Simulation summary

Calculations on cubic BiTi4S8 (space group F-43m) with r²SCAN + SOC yield an orbital moments (spins along a, Ti) of -0.016 μB.